Simulation summary

Task: estimate the r2SCAN+rVV10 result for Bi2SbY4 [I-42d].
Answer: field gradient Vzz (Sb) 7.92 ×10²¹ V/m², field gradient's asymmetry (Sb) 0.00, quadrupole coupling size (Sb) 104 MHz and highest NQR line (Sb) 31.2 MHz

Q: What does r²SCAN give for Au2Ca3Sr2 [C2/m]?
A: The field gradient Vzz (Sr) is 3.35 ×10²¹ V/m², the field gradient's asymmetry (Sr) is 0.95, the quadrupole coupling size (Sr) is 24.7 MHz and the highest NQR line (Sr) is 3.80 MHz.

Task: estimate the r2SCAN+rVV10 result for C14H12O2Se [C2/c].
Answer: field gradient Vzz (O) 15.6 ×10²¹ V/m², field gradient's asymmetry (O) 0.91, quadrupole coupling size (O) 9.63 MHz, highest NQR line (O) 2.58 MHz, field gradient Vzz (Se) -40.3 ×10²¹ V/m² and field gradient's asymmetry (Se) 0.98

Q: What does r2SCAN+rVV10 give for Rb2ZnSnBr6 [R-3]?
A: The field gradient Vzz (Rb) is 1.38 ×10²¹ V/m², the field gradient's asymmetry (Rb) is 0.00, the quadrupole coupling size (Rb) is 4.46 MHz, the highest NQR line (Rb) is 2.23 MHz, the field gradient Vzz (Zn) is 0.21 ×10²¹ V/m² and the field gradient's asymmetry (Zn) is 0.00.

Q: What does r2SCAN+rVV10 give for AgSe7Te4 [Cm]?
A: The field gradient Vzz (Ag) is -9.20 ×10²¹ V/m² and the field gradient's asymmetry (Ag) is 0.12.

Q: What does r²SCAN give for barium hydroxybromide [P63mc]?
A: The field gradient Vzz (Br) is 3.53 ×10²¹ V/m², the field gradient's asymmetry (Br) is 0.00, the quadrupole coupling size (Br) is 26.3 MHz and the highest NQR line (Br) is 13.2 MHz.

Q: What does r²SCAN give for CeGe2HfO8 [I-4m2]?
A: The field gradient Vzz (Ce) is 13.9 ×10²¹ V/m², the field gradient's asymmetry (Ce) is 0.00, the field gradient Vzz (Hf) is 6.85 ×10²¹ V/m², the field gradient's asymmetry (Hf) is 0.00, the quadrupole coupling size (Hf) is 558 MHz and the highest NQR line (Hf) is 120 MHz.

Task: estimate the r²SCAN result for Cu3InO6 [Cmmm].
Answer: field gradient Vzz (In) 15.1 ×10²¹ V/m², field gradient's asymmetry (In) 0.13, quadrupole coupling size (In) 281 MHz and highest NQR line (In) 46.8 MHz

Task: estimate the r²SCAN result for O3PdRa [P63/mmc].
Answer: field gradient Vzz (Ra) 33.6 ×10²¹ V/m², field gradient's asymmetry (Ra) 0.00, field gradient Vzz (O) -13.9 ×10²¹ V/m², field gradient's asymmetry (O) 0.05, quadrupole coupling size (O) 8.59 MHz and highest NQR line (O) 2.58 MHz

Q: What does r²SCAN give for SrCaZn2As3 [C2/m]?
A: The field gradient Vzz (Sr) is 1.29 ×10²¹ V/m², the field gradient's asymmetry (Sr) is 0.90, the quadrupole coupling size (Sr) is 9.53 MHz, the highest NQR line (Sr) is 1.48 MHz, the field gradient Vzz (Ca) is 0.56 ×10²¹ V/m² and the field gradient's asymmetry (Ca) is 0.41.

Q: What does r²SCAN give for Ge4PdPt3 [Pm]?
A: The field gradient Vzz (Pd) is 2.75 ×10²¹ V/m², the field gradient's asymmetry (Pd) is 0.74, the quadrupole coupling size (Pd) is 43.9 MHz and the highest NQR line (Pd) is 12.1 MHz.

Q: What does r2SCAN+rVV10 give for FHfSe2Tl [P21/m]?
A: The field gradient Vzz (Tl) is -5.54 ×10²¹ V/m², the field gradient's asymmetry (Tl) is 0.83, the field gradient Vzz (Hf) is -14.6 ×10²¹ V/m², the field gradient's asymmetry (Hf) is 0.14, the quadrupole coupling size (Hf) is 1192 MHz and the highest NQR line (Hf) is 255 MHz.

Task: estimate the r²SCAN result for NaLi2TaO4 [I-42m].
Answer: field gradient Vzz (O) -0.36 ×10²¹ V/m², field gradient's asymmetry (O) 0.62, quadrupole coupling size (O) 0.221 MHz and highest NQR line (O) 0.062 MHz

Q: What does r2SCAN+rVV10 give for Br2Cl4Rb2Te [I4/m]?
A: The field gradient Vzz (Br) is 34.6 ×10²¹ V/m², the field gradient's asymmetry (Br) is 0.00, the quadrupole coupling size (Br) is 258 MHz, the highest NQR line (Br) is 129 MHz, the field gradient Vzz (Cl) is 15.9 ×10²¹ V/m² and the field gradient's asymmetry (Cl) is 0.02.

Task: estimate the r²SCAN result for Tm5Ge3C [P63/mcm].
Answer: field gradient Vzz (Ge) 9.72 ×10²¹ V/m², field gradient's asymmetry (Ge) 0.20, quadrupole coupling size (Ge) 46.1 MHz, highest NQR line (Ge) 7.65 MHz, field gradient Vzz (C) -1.18 ×10²¹ V/m² and field gradient's asymmetry (C) 0.00

Task: estimate the r²SCAN result for Mg6PdPt5 [Cmmm].
Answer: field gradient Vzz (Pd) 7.07 ×10²¹ V/m², field gradient's asymmetry (Pd) 0.03, quadrupole coupling size (Pd) 113 MHz and highest NQR line (Pd) 33.9 MHz

Task: estimate the r²SCAN result for C2In3Ti9 [P-3m1].
Answer: field gradient Vzz (C) -0.01 ×10²¹ V/m²

Q: What does r²SCAN give for BiGa2Sc5 [I4/mcm]?
A: The field gradient Vzz (Ga) is 5.37 ×10²¹ V/m², the field gradient's asymmetry (Ga) is 0.54, the quadrupole coupling size (Ga) is 22.2 MHz, the highest NQR line (Ga) is 11.6 MHz, the field gradient Vzz (Bi) is 5.76 ×10²¹ V/m² and the field gradient's asymmetry (Bi) is 0.00.

Task: estimate the r²SCAN result for CaIn5 [Cmmm].
Answer: field gradient Vzz (Ca) 0.23 ×10²¹ V/m², field gradient's asymmetry (Ca) 0.96, quadrupole coupling size (Ca) 0.224 MHz and highest NQR line (Ca) 0.043 MHz

Q: What does r2SCAN+rVV10 give for CuK2NbS4 [Fddd]?
A: The field gradient Vzz (S) is 4.44 ×10²¹ V/m², the field gradient's asymmetry (S) is 0.19, the quadrupole coupling size (S) is 7.45 MHz and the highest NQR line (S) is 3.75 MHz.

Task: estimate the r²SCAN result for As4Ir3PdSr2 [P-4m2].
Answer: field gradient Vzz (Sr) -0.86 ×10²¹ V/m², field gradient's asymmetry (Sr) 0.81, quadrupole coupling size (Sr) 6.38 MHz and highest NQR line (Sr) 1.00 MHz

Q: What does r2SCAN+rVV10 give for GdTlPo2 [R-3m]?
A: The field gradient Vzz (Gd) is -0.72 ×10²¹ V/m², the field gradient's asymmetry (Gd) is 0.17, the quadrupole coupling size (Gd) is 22.2 MHz, the highest NQR line (Gd) is 11.2 MHz, the field gradient Vzz (Tl) is -2.65 ×10²¹ V/m² and the field gradient's asymmetry (Tl) is 0.01.

Task: estimate the r2SCAN+rVV10 result for I6LiRbTi [P312].
Answer: field gradient Vzz (Rb) -1.95 ×10²¹ V/m², field gradient's asymmetry (Rb) 0.00, quadrupole coupling size (Rb) 6.29 MHz, highest NQR line (Rb) 3.15 MHz, field gradient Vzz (Li) 0.00 ×10²¹ V/m² and field gradient Vzz (Ti) -0.21 ×10²¹ V/m²

Q: What does r²SCAN give for AuGe2In6 [P-62m]?
A: The field gradient Vzz (Ge) is 1.37 ×10²¹ V/m², the field gradient's asymmetry (Ge) is 0.00, the quadrupole coupling size (Ge) is 6.47 MHz and the highest NQR line (Ge) is 1.08 MHz.